DFT results

potassium sulfate (K$_2$SO$_4$) (Pnma) / B3LYP (remark: the highest polar mode's) / transverse optical phonon frequency at the Γ point: 1144 cm-1
γ-copper(I) chloride / rVV10 / transverse optical phonon frequency at the Γ point: 137 cm-1 [experimental value: zone-centre TO phonon = 158 cm⁻¹ (zincblende, 40 K)]